DFT results

[DFT (r2SCAN)] calcite-type ScBO₃ (R-3c, no. 167), neutral missing B atom, B-rich: E_form = 10.1 eV
[r2SCAN+rVV10] ScCu₄Ga₃O₈ (P2/m, no. 10), neutral missing O atom (site 3 of 4), 32-atom supercell, referenced to the pure elements (remark: doubtful: it includes the strain energy of another functional's geometry): E_form = 5.4 eV
[DFT-PBEsol] RuRhCoAl (P3m1, no. 156), neutral Al-on-Ru antisite, 36-atom supercell, referenced to the pure elements: E_form = -0.6 eV
[DFT (LDA)] NaLi4NBr2 (R-3m), neutral Li vacancy (6-fold site), 32-atom cell, from the pure elements (remark: doubtful: it includes the strain energy of another functional's geometry): E_form = 1.5 eV
[DFT-PBEsol] InTe, neutral missing Te atom in a sheet, 36-atom cell, In-rich growth conditions: E_form = 1.5 eV
[DFT (r2SCAN)] GeTa₄O₁₂ (I-4, no. 82), neutral missing O atom, O-rich: E_form = 3.8 eV
[DFT (r2SCAN)] FePd₉Sn₂ (P4/mmm, no. 123), neutral Fe-on-Sn antisite, 24-atom supercell, referenced to the pure elements: E_form = 1.5 eV
[DFT-PBEsol] CsSiTe3 (Cc), neutral Cs vacancy (17-fold site), 40-atom cell, from the pure elements: E_form = 2.9 eV